First-principles data

DFT-r2SCAN run on Nb8V2Tc4O7 (space group P4/mmm) finished: unit cell volume = 274.9 Å³, number of formula units Z = 1
rev-vdW-DF2 run on InBNSb (space group Pmm2) finished: volume of the conventional unit cell = 150.6 Å³, number of atoms in the cell = 8
DFT-r2SCAN run on TiFe2NiSi3 (space group C2/m) finished: unit-cell volume = 174.0 Å³, number of formula units Z = 2
DFT-r2SCAN run on LiF (lithium fluoride) (space group Fm-3m) finished: volume of the conventional unit cell = 63.52 Å³, number of atoms in the cell = 8
DFT-r2SCAN run on Cs2Li2SiO4 (space group P-1) finished: cell volume (18 atoms) = 315.4 Å³
DFT-r2SCAN run on Ta2CoAu (space group P4mm) finished: unit-cell volume = 63.64 Å³, number of atoms in the cell = 4
DFT-r2SCAN run on W3TeO12 (space group P1) finished: unit cell volume = 201.9 Å³, number of atoms in the cell = 16
revTPSS run on Ag2Nb(S2)(P2S6) (space group Pnma) (remark: it relaxed far from the starting structure) finished: unit cell volume = 2233 Å³, number of atoms in the cell = 104, volume per atom = 21.47 Å³